[DFT (r2SCAN)] ZrRhCuSi2 (I-4m2): bulk modulus = 179 GPa
[HSE06 with spin–orbit coupling] Be2Si2As3P (C2), electrons: maximum PF/τ at 300 K = 8.0 ×10¹⁰ W/(m K² s), maximum PF/τ at 600 K = 28 ×10¹⁰ W/(m K² s), maximum PF/τ at 900 K = 57 ×10¹⁰ W/(m K² s)
[DFT (r2SCAN)] SrIrAl6 (P4/mmm): bulk modulus = 84 GPa
[PET-OMat-S (machine-learned potential)] KCu4P3 (R-3m): V/N = 17.6 Å³ per atom
[PET-MAD-S 1.6 (machine-learned potential)] Ge5SnN8 (R-3m): enthalpy of formation = 0.00 eV/atom
[DFT (r2SCAN)] Sr2In12Ga (P4/nbm): strontium electric field gradient (V_zz) = 0.81 ×10²¹ V/m², Sr-site field-gradient asymmetry parameter = 0.01, absolute value of eQV_zz/h at the strontium nucleus = 5.97 MHz, max. NQR freq. (Sr) = 0.996 MHz, gallium electric field gradient (V_zz) = -1.26 ×10²¹ V/m², Ga-site field-gradient asymmetry parameter = 0.00
[r²SCAN+rVV10] C9H7NaO7 (P-1): E_hull = 132 meV/atom, crystal binding energy relative to isolated atoms = 5.21 eV/atom, density = 1.81 g/cm3
[DFT (r2SCAN)] Mo3S4 (P-1): Mo-4d N(E_F) per eV per Mo atom = 0.50, S-3p N(E_F) per eV per S atom = 0.063
[DFT (r2SCAN)] ScTaIr2 (Pm): ε_2 at 3 eV excluding the intraband (Drude) term = 17, ε_2 at 5 eV excluding the intraband (Drude) term = 14
[r²SCAN+U] V3O6(AsO4) (P-4m2): total magnetic moment per atom = 0.00 Bohr magnetons per atom
[DFT (r2SCAN)] ThMoC2 (Pnma), (101) surface plane: specific surface energy = 1.96 J/m²
[DFT (r2SCAN)] CaZn3In (Cmme) (remark: metallic, and in good metals electrons carry most of the heat): v_l = 4.04 km/s, transverse wave speed c_T = 2.10 km/s, v_m = 2.35 km/s, θ_D = 256 K, minimum lattice thermal conductivity = 0.61 W/mK
[r²SCAN+D3(BJ)-ATM] Y2Pt (Pnma), (001) surface plane, 8.7 Å thick film: workfunction = 2.78 eV
[DFT (r2SCAN)] Na2Ca(CO3)2 (R-3): E_hull = 14 meV/atom, crystal binding energy relative to isolated atoms = 5.45 eV/atom, density = 2.61 g/cm3; vs measured: Na2Ca(CO3)2 (nyerereite, Cmc21): density 2.47 g/cm³
[DFT (r2SCAN)] glaserite-type K3LuV2O8: wavenumber ν̃ of the most intense IR line = 763 cm^-1, maximum IR mode intensity = 6229 km/mol, combined IR intensity of all vibrational modes = 10845 km/mol, highest polar longitudinal optical phonon frequency = 1011 cm^-1
[hybrid DFT (HSE06)] Mn3TiO8 (R-3m): calculated smallest direct gap = 3.31 eV
[hybrid DFT (HSE06)] Sc2Ti2CrAl3 (I-4m2): enthalpy of formation = -0.20 eV/atom
[DFT (r2SCAN)] CaPt3P (P4mm): Ca-3d N(E_F) per eV per Ca atom = 0.25, Pt-5d N(E_F) per eV per Pt atom = 0.37, P-3p N(E_F) per eV per P atom = 0.47
[DFT (r2SCAN)] CaCu2Al5 (Immm): mean net atomic charge of Ca from Bader analysis = 1.38 e, mean net atomic charge of Cu from Bader analysis = -2.93 e, mean net atomic charge of Al from Bader analysis = 0.89 e
[r²SCAN+D3(BJ)] HgSbAs (P3m1) (remark: doubtful): Fermi-surface average of v_F = 8.863 10⁵ m/s
[r²SCAN+rVV10 with HSE06 band edges] In4Se3 (Pnnm), Br on Se's site, site 4g at 0.34 0.42 0, in the growth that favours it most: defect formation energy with E_F halfway between the VBM and CBM = 0.09 eV
[DFT (r2SCAN)] Cu2MoO3 (P21): enthalpy of formation = -1.33 eV/atom
[DFT (r2SCAN)] CsHoW2O8 (P-3m1): m_e* = 1.40 m₀
[DFT (r2SCAN)] SnF4 (I41/amd): highest polar longitudinal optical phonon frequency = 597 cm^-1